Simulation summary

Pd2V5Ti (P-4m2, No. 115) by r²SCAN => field gradient Vzz (Ti) 3.06 ×10²¹ V/m², field gradient's asymmetry (Ti) 0.01, quadrupole coupling size (Ti) 18.2 MHz, highest NQR line (Ti) 3.91 MHz, field gradient Vzz (Pd) 0.95 ×10²¹ V/m², field gradient's asymmetry (Pd) 0.04